DFT results

| compound | symmetry | functional | color coordinate L* | CIELAB a* | CIE 1976 b* coordinate | CIELAB chroma |
|---|---|---|---|---|---|---|
| Sc6Ni2Sn | Immm | r²SCAN | 76 | 2 | 2 | 3 |